First-principles data

C₁₆H₁₁ClN₂O₄ in #2 / DFT-HSE06 / theoretical minimum direct band gap: 3.13 eV / theoretical band gap in the presence of spin-orbit coupling: 3.09 eV
TaWSe₄ in #187 / r²SCAN+rVV10 / plasma energy: 1.73 eV / root mean square (RMS) electron velocity on the Fermi surface: 3.12 ×10⁵ m/s / product of electrical resistivity ρ and carrier mean free path λ: 52.5 ×10⁻¹⁶ Ω m² / lowest free-carrier plasma energy: 0.62 eV / max. plasma freq.: 2.07 eV / product of resistivity and electron mean free path along the most favourable axis: 36.7 ×10⁻¹⁶ Ω m²
Ge3As2P in C2/m / r²SCAN with spin–orbit coupling (remark: The undoped crystal's own electrons and holes change the coefficient by 10 μV/K or more up to 10¹⁸ per cm³ at 600 K and up to 10¹⁹ at 900 K, and the second set's often at heavier doping and lower temperature too. Those values hang on the gap, and on giving electrons and holes the same relaxation time. r2SCAN usually makes a gap too narrow. HSE06 gives these bands a gap of 0.98 eV) / undoped Seebeck coefficient at 600 K in the density-of-states scattering model: 196 μV K⁻¹ / undoped Seebeck coefficient at 900 K in the density-of-states scattering model: 200 μV K⁻¹
NbMnPt₆ in #123 / DFT-r2SCAN / partial DOS of Nb 4d states at E_F per eV and Nb atom: 0.35 / partial DOS of Mn 3d states at E_F per eV and Mn atom: 0.12 / partial DOS of Pt 5d states at E_F per eV and Pt atom: 0.51